When BiAgPd$_{4}$ (C2/m, #12) is calculated with DFT-r2SCAN, the ω$_{p}$ is 5.11 eV, the √⟨v_F²⟩ is 6.59 ×10⁵ m/s, the electrical resistivity times electron MFP is 13.1 ×10⁻¹⁶ Ω m², the min. plasma freq. is 4.45 eV, the plasma frequency along the direction where it is highest is 5.63 eV and the product of resistivity and electron mean free path along the most favourable axis is 10.9 ×10⁻¹⁶ Ω m².
We ran DFT-r2SCAN on CaMg3Ga2 (C2/m) and found that its ω$_{p}$ is 3.91 eV, its √⟨v_F²⟩ is 6.16 ×10⁵ m/s, its electrical resistivity times electron MFP is 20.8 ×10⁻¹⁶ Ω m², its min. plasma freq. is 3.24 eV, its plasma frequency along the direction where it is highest is 4.38 eV and its product of resistivity and electron mean free path along the most favourable axis is 16.8 ×10⁻¹⁶ Ω m².
When RuLa$_{2}$Si$_{3}$ (Fmmm, #69) is calculated with DFT-r2SCAN, the ω$_{p}$ is 2.44 eV, the √⟨v_F²⟩ is 2.62 ×10⁵ m/s, the electrical resistivity times electron MFP is 24.0 ×10⁻¹⁶ Ω m², the min. plasma freq. is 2.19 eV, the plasma frequency along the direction where it is highest is 2.80 eV and the product of resistivity and electron mean free path along the most favourable axis is 19.9 ×10⁻¹⁶ Ω m².
We ran r²SCAN+rVV10 on Bi$_{12}$Rh$_{4}$Ca (Im$\bar{3}$, #204) and found that its ω$_{p}$ is 2.21 eV, its √⟨v_F²⟩ is 3.64 ×10⁵ m/s and its electrical resistivity times electron MFP is 40.5 ×10⁻¹⁶ Ω m².
We ran DFT-r2SCAN on Ga$_{6}$PtCa$_{2}$ (P$\bar{3}$m1, #164) and found that its ω$_{p}$ is 4.81 eV, its √⟨v_F²⟩ is 6.56 ×10⁵ m/s, its electrical resistivity times electron MFP is 15.2 ×10⁻¹⁶ Ω m², its min. plasma freq. is 4.72 eV, its plasma frequency along the direction where it is highest is 4.86 eV and its product of resistivity and electron mean free path along the most favourable axis is 14.8 ×10⁻¹⁶ Ω m².
When Rh$_{2}$PdCoO$_{6}$ (Cmmm, #65) is calculated with r²SCAN+U, the ω$_{p}$ is 1.68 eV, the √⟨v_F²⟩ is 1.53 ×10⁵ m/s, the electrical resistivity times electron MFP is 30.9 ×10⁻¹⁶ Ω m², the min. plasma freq. is 1.23 eV, the plasma frequency along the direction where it is highest is 2.29 eV and the product of resistivity and electron mean free path along the most favourable axis is 20.4 ×10⁻¹⁶ Ω m².
When Zn$_{2}$AgSr$_{2}$ (C2/m, #12) is calculated with DFT-r2SCAN, the ω$_{p}$ is 3.32 eV, the √⟨v_F²⟩ is 4.41 ×10⁵ m/s, the electrical resistivity times electron MFP is 21.8 ×10⁻¹⁶ Ω m², the min. plasma freq. is 2.44 eV, the plasma frequency along the direction where it is highest is 3.86 eV and the product of resistivity and electron mean free path along the most favourable axis is 16.4 ×10⁻¹⁶ Ω m².
When AlZn$_{2}$Ag$_{4}$Ca (R$\bar{3}$m, #166) is calculated with DFT-r2SCAN, the ω$_{p}$ is 6.83 eV, the √⟨v_F²⟩ is 10.6 ×10⁵ m/s, the electrical resistivity times electron MFP is 11.5 ×10⁻¹⁶ Ω m², the min. plasma freq. is 5.92 eV, the plasma frequency along the direction where it is highest is 7.25 eV and the product of resistivity and electron mean free path along the most favourable axis is 10.3 ×10⁻¹⁶ Ω m².
When RhMgLi$_{2}$O$_{4}$ (P2/m, #10) is calculated with DFT-r2SCAN, the ω$_{p}$ is 1.36 eV, the √⟨v_F²⟩ is 1.24 ×10⁵ m/s, the electrical resistivity times electron MFP is 35.2 ×10⁻¹⁶ Ω m², the min. plasma freq. is 0.63 eV, the plasma frequency along the direction where it is highest is 1.64 eV and the product of resistivity and electron mean free path along the most favourable axis is 23.1 ×10⁻¹⁶ Ω m².
We ran DFT-r2SCAN on Ni$_{12}$GeB$_{5}$ (Immm, #71) and found that its ω$_{p}$ is 2.76 eV, its √⟨v_F²⟩ is 2.28 ×10⁵ m/s, its electrical resistivity times electron MFP is 16.0 ×10⁻¹⁶ Ω m², its min. plasma freq. is 2.53 eV, its plasma frequency along the direction where it is highest is 3.12 eV and its product of resistivity and electron mean free path along the most favourable axis is 12.7 ×10⁻¹⁶ Ω m².
When Zn$_{9}$Ni$_{3}$Hf (C2/m, #12) is calculated with DFT-r2SCAN, the ω$_{p}$ is 3.75 eV, the √⟨v_F²⟩ is 4.50 ×10⁵ m/s, the electrical resistivity times electron MFP is 16.9 ×10⁻¹⁶ Ω m², the min. plasma freq. is 3.46 eV, the plasma frequency along the direction where it is highest is 4.07 eV and the product of resistivity and electron mean free path along the most favourable axis is 14.9 ×10⁻¹⁶ Ω m².
When Sn$_{3}$Zn$_{2}$Au$_{4}$ (C2/m, #12) is calculated with DFT-r2SCAN, the ω$_{p}$ is 5.75 eV, the √⟨v_F²⟩ is 8.81 ×10⁵ m/s, the electrical resistivity times electron MFP is 13.8 ×10⁻¹⁶ Ω m², the min. plasma freq. is 4.64 eV, the plasma frequency along the direction where it is highest is 6.49 eV and the product of resistivity and electron mean free path along the most favourable axis is 11.1 ×10⁻¹⁶ Ω m².
We ran r²SCAN+rVV10 on GaBi (P4/nmm) and found that its ω$_{p}$ is 3.76 eV, its √⟨v_F²⟩ is 7.04 ×10⁵ m/s, its electrical resistivity times electron MFP is 26.3 ×10⁻¹⁶ Ω m², its min. plasma freq. is 3.12 eV, its plasma frequency along the direction where it is highest is 4.05 eV and its product of resistivity and electron mean free path along the most favourable axis is 23.5 ×10⁻¹⁶ Ω m².
We ran DFT-r2SCAN on ScZr3Fe8 (R3m) and found that its ω$_{p}$ is 3.34 eV, its √⟨v_F²⟩ is 3.47 ×10⁵ m/s, its electrical resistivity times electron MFP is 16.1 ×10⁻¹⁶ Ω m², its min. plasma freq. is 3.20 eV, its plasma frequency along the direction where it is highest is 3.41 eV and its product of resistivity and electron mean free path along the most favourable axis is 15.5 ×10⁻¹⁶ Ω m².
We ran DFT-r2SCAN on CoNb$_{3}$B$_{7}$ (Cmcm, #63) and found that its ω$_{p}$ is 3.49 eV, its √⟨v_F²⟩ is 3.37 ×10⁵ m/s, its electrical resistivity times electron MFP is 14.7 ×10⁻¹⁶ Ω m², its min. plasma freq. is 3.44 eV, its plasma frequency along the direction where it is highest is 3.57 eV and its product of resistivity and electron mean free path along the most favourable axis is 14.4 ×10⁻¹⁶ Ω m².
When Co$_{6}$NbTi$_{5}$ (Immm, #71) is calculated with DFT-r2SCAN, the ω$_{p}$ is 3.45 eV, the √⟨v_F²⟩ is 3.00 ×10⁵ m/s, the electrical resistivity times electron MFP is 14.3 ×10⁻¹⁶ Ω m², the min. plasma freq. is 3.32 eV, the plasma frequency along the direction where it is highest is 3.64 eV and the product of resistivity and electron mean free path along the most favourable axis is 13.0 ×10⁻¹⁶ Ω m².